* tetragonal PtCoV2 in #123: r2SCAN bandwidth of hyperbolic dispersion 0.00 eV, average interband ε₂ between 800 and 2500 nm 41